Calculated properties

1. Ti6CuTe2 in P-62m: GGA-PBEsol unit-cell volume (Z = 1) 154.1 Å³
2. rock-salt InN: r²SCAN cell volume (8 atoms) 101.3 Å³
3. HfS2Cl2 in P-1: r²SCAN+D3(BJ) cell volume V (Z = 2) 234.2 Å³
4. Ni6Zn2B in Fm-3m: GGA-PBEsol volume of the unit cell (36 atoms) 380.9 Å³
5. MoWFe6Si4 in I4/mmm: r²SCAN unit cell volume 264.6 Å³, number of formula units Z 2
6. 1T-HfSe2 in P-3m1: r²SCAN+D4 unit cell volume (Z = 1) 77.16 Å³, volume per atom 25.72 Å³
7. SnO2 in Pnma: GGA-PBEsol unit cell volume (Z = 4) 140.8 Å³
8. HfTi2InC in P4/mmm: GGA-PBEsol unit cell volume (Z = 1) 79.28 Å³
9. Nd2TiO2Se3 in Cmcm: r²SCAN volume of the unit cell 680.6 Å³, number of atoms in the cell 32
10. LiMgH3 in R-3: r²SCAN unit cell volume (hexagonal axes, 30 atoms) 287.7 Å³, volume per atom 9.590 Å³
11. CrAs2 in P-6m2: WC conventional cell volume 50.60 Å³, number of atoms in the cell 3, volume per atom 16.87 Å³
12. InGa3As4 in P-43m: r²SCAN unit cell volume 193.0 Å³, number of formula units Z 1
13. In4NP3 in R3m: PET-OMAD-S (machine-learned potential) cell volume V (hexagonal axes) 547.2 Å³, number of atoms in the cell 24, volume per atom 22.80 Å³
14. BaCu2GaS4 in I-42m: r²SCAN unit cell volume (Z = 2) 337.5 Å³, volume per atom 21.10 Å³
15. VCoB in Cmcm: r²SCAN cell volume (Z = 4) 116.0 Å³, volume per atom 9.670 Å³
16. PbCd5S5Te in Cm: PET-OMat-S+D3(BJ) (machine-learned potential) unit cell volume 660.0 Å³, number of formula units Z 2, volume per atom 27.50 Å³
17. Mn2CoZn in P4mm: HSE volume of the conventional unit cell (4 atoms) 61.81 Å³, volume per atom 15.45 Å³
18. Ta4NbCr3C4 in Pm: SCAN conventional cell volume 146.4 Å³, number of atoms in the cell 12
19. GeSb in Fm-3m: GGA-PBE volume of the unit cell (Z = 4) 196.2 Å³
20. CaSc8SiS10 in P-1: r²SCAN conventional cell volume 405.0 Å³, number of formula units Z 1, volume per atom 20.25 Å³
21. NiSi2 in Fm-3m: GGA-PBE cell volume (Z = 4) 161.9 Å³
22. Ca2HfTaN4 in P2/m: r²SCAN volume of the unit cell 99.63 Å³, number of atoms in the cell 8, volume per atom 12.45 Å³
23. Cu2ZnSiTeS3 in P1: r²SCAN+rVV10 cell volume V (8 atoms) 157.0 Å³
24. MgB in R-3m: r²SCAN cell volume (hexagonal axes) 151.4 Å³, number of formula units Z 6, volume per atom 12.62 Å³
25. Ni2Al2Ge in P-3m1: r²SCAN cell volume (5 atoms) 67.55 Å³
26. HoTm6S8 in Fm-3m: r²SCAN cell volume V (Z = 4) 1262 Å³
27. Cu8Ga in I4/mmm: r²SCAN unit-cell volume 211.6 Å³, number of atoms in the cell 18
28. Ga2Al2Te3SSe2 in P1: HISS volume of the conventional unit cell 282.2 Å³, number of formula units Z 1, volume per atom 28.22 Å³
29. YZrIr2Al in I-4m2: mBEEF conventional cell volume 195.3 Å³, number of formula units Z 2, volume per atom 19.53 Å³
30. Hg in P6/mmm: PBE+D3 conventional cell volume (3 atoms) 85.26 Å³
31. TiOs2Pb in Fm-3m: rSCAN cell volume V (16 atoms) 260.6 Å³
32. Cs2CuF4 in I4/mmm: MACE-MPA-0 (machine-learned potential) conventional cell volume 279.4 Å³, number of formula units Z 2, volume per atom 19.96 Å³